Computed values

With revTPSS, we obtain for L12 TiAl3 in Pm-3m a unit cell volume (4 atoms) of 61.64 Å³. With GGA-PBEsol, we obtain for GaAlSb₂ in P3m1, no. 156 a unit cell volume of 115.4 Å³ and a number of formula units Z of 1. Calculations on MgMoO₄ in C2/c, no. 15 with rVV10 yield a volume of the conventional unit cell (Z = 4) of 289.7 Å³. With PET-OMAD-S (machine-learned potential), we obtain for OsGa₃ in P4₂/mnm, no. 136 a cell volume (16 atoms) of 282.6 Å³.